Calculated properties

OFR2 gives Ba<sub>2</sub>MnB<sub>2</sub>O<sub>6</sub> [R-3m] (remark: not the ground state) a total spin moment of 5.00 μB per formula unit.

rev-vdW-DF2 gives MoReSe4 [R3m] a magnetic moment of 0.44 μB per formula unit.

DFT (r2SCAN) predicts that ThSbN [P4/nmm] has a magnetic moment of 0.00 μB/formula unit.

PBE+U predicts that AgCu<sub>2</sub>CrO<sub>4</sub> [C2/c] (remark: another spin order may be lower) has a net magnetic moment of 1.00 μB/formula unit.

DFT (r2SCAN) predicts that Zr<sub>4</sub>AlPb<sub>2</sub>N<sub>2</sub> [R3m] has a total spin moment of 0.00 μB per formula unit.

DFT (r2SCAN) gives pyrite ferrous disulfide a magnetic moment of 0.00 μB per formula unit.

DFT (PBE) predicts that LiCo<sub>3</sub>B<sub>2</sub> [P6/mmm] has a magnetic moment of 0.30 μB/formula unit.

DFT (r2SCAN) gives Be2SnSiAs4 [Pc] a total moment μ<sub>tot</sub> of 0.00 μB per formula unit.

r2SCAN+rVV10 gives CsPt<sub>4</sub>Ga<sub>3</sub> [P4/mmm] a net moment per formula unit of 0.00 μB.

DFT (r2SCAN) predicts that Li<sub>2</sub>CdV<sub>2</sub>O<sub>7</sub> [I4/mmm] has a total magnetic moment per formula unit of 0.00 μB.

DFT (r2SCAN) gives Al<sub>6</sub>B [R-3] a magnetic moment of 0.00 μB/formula unit.

DFT-LDA predicts that Zr<sub>6</sub>Fe<sub>7</sub> [R-3m] (remark: other calculations of this phase find no net moment) has a total magnetic moment of 9.67 μB per formula unit.

mBEEF predicts that PtNi<sub>5</sub> [P4/mmm] has a magnetic moment per formula unit of 4.04 μB.

rSCAN gives MnFeB8 [P2/m] (remark: another spin order may be lower) a total spin moment per formula unit of 0.52 μB.

DFT (r2SCAN) gives Sc<sub>2</sub>MnSi<sub>2</sub> [C2/m] a total spin moment of 0.00 μB/formula unit.

r2SCAN+rVV10 gives ZrTi<sub>2</sub>Bi [P4<sub>2</sub>/mmc] a total magnetic moment of 0.00 μB per formula unit.

r2SCAN+rVV10 predicts that AgSiTe<sub>2</sub> [P2<sub>1</sub>/c] has a net moment m per formula unit of 0.00 Bohr magnetons.

r2SCAN+rVV10 gives BaSn<sub>2</sub>P<sub>2</sub> [R-3m] a net moment of 0.00 μB/formula unit.

DFT (r2SCAN) gives VSnS<sub>4</sub> [P2/m] (remark: another spin order may be lower) a total magnetic moment of 0.98 μB/formula unit.

DFT (r2SCAN) predicts that Fe5CoNi6 [Immm] (remark: another spin order may be lower) has a total spin moment of 20.23 μB per formula unit.

r2SCAN+rVV10 gives Li2BeGeO4 [I-4] a magnetic moment of 0.00 μB per formula unit.

DFT (r2SCAN) predicts that C40 chromium disilicide [P6<sub>2</sub>22] has a total magnetic moment per formula unit of 0.00 μB.

DFT (r2SCAN) predicts that Li7ScHf2N6 [P-31m] has a net moment per formula unit of 0.00 μB.

r2SCAN+rVV10 gives Ba(PF<sub>6</sub>)<sub>2</sub> (barium hexafluorophosphate) [P-1] a total spin moment of 0.00 μB/formula unit.

DFT (r2SCAN) predicts that Co<sub>2</sub>PtPd<sub>8</sub> [C2/m] has a total spin moment per formula unit of 7.04 μB.

DFT-LDA predicts that MgNi2Cl6 [C2/m] (remark: other calculations of this phase find no net moment) has a magnetic moment of 3.99 μB per formula unit.

DFT (r2SCAN) predicts that Al3Te5 [Pnnm] has a total spin moment of 0.00 μB/formula unit.

HSE03 gives Ba2MnO3 [P-3m1] (remark: another spin order may be lower) a total moment μ<sub>tot</sub> of 5.00 μB per formula unit.

DFT (PBE) gives Mn<sub>3</sub>W<sub>2</sub>O<sub>12</sub> [P-3] a magnetic moment of 3.00 μB/formula unit.

DFT (r2SCAN) predicts that MgTi2Rh5Pd4 [Pmm2] has a magnetic moment of 0.00 μB/formula unit.

hybrid DFT (HSE06) gives Sr<sub>2</sub>La<sub>2</sub>O<sub>5</sub> [Cmce] a total spin moment per formula unit of 0.00 μB.

r2SCAN+rVV10 predicts that Bi17Se2 [R-3m] has a magnetic moment per formula unit of 0.00 μB.